Simulation summary

With r2SCAN with HSE06 band edges, we obtain for CdS(000$\bar{1}$) contacted by ScGe (remark: this method failed its lab check) an n-type Schottky barrier height of 0.47 eV and a p-type Schottky barrier height of 1.69 eV.